crystal, space group, functional, result
Y2VO5, "C2/c, #15", r2SCAN+U, Y RMS displacement per axis at 0 K 0.037 Å; V RMS displacement per axis at 0 K 0.040 Å; O RMS displacement per axis at 0 K 0.060 Å
Ba5Re3O15Cl, "P63cm, #185", r2SCAN meta-GGA, Ba RMS displacement per axis at 0 K 0.039 Å; Re RMS displacement per axis at 0 K 0.031 Å; O RMS displacement per axis at 0 K 0.063 Å; Cl RMS displacement per axis at 0 K 0.069 Å
ordered Sc4.5Al1.5N, "P-3m1, #164", r2SCAN meta-GGA, Sc RMS displacement per axis at 0 K 0.046 Å; Al RMS displacement per axis at 0 K 0.054 Å; N RMS displacement per axis at 0 K 0.054 Å
NiGaCr4S8, "F-43m, #216", r2SCAN meta-GGA, Ni RMS displacement per axis at 0 K 0.045 Å; Ga RMS displacement per axis at 0 K 0.040 Å; Cr RMS displacement per axis at 0 K 0.041 Å; S RMS displacement per axis at 0 K 0.047 Å
Sr2AgSbO6, "P21/c, #14", r2SCAN meta-GGA, Ag RMS displacement per axis at 0 K 0.033 Å; Sr RMS displacement per axis at 0 K 0.041 Å; Sb RMS displacement per axis at 0 K 0.030 Å; O RMS displacement per axis at 0 K 0.059 Å
CoIrAsO6, "P-31c, #163", r2SCAN+U, Co RMS displacement per axis at 0 K 0.041 Å; Ir RMS displacement per axis at 0 K 0.026 Å; As RMS displacement per axis at 0 K 0.034 Å; O RMS displacement per axis at 0 K 0.052 Å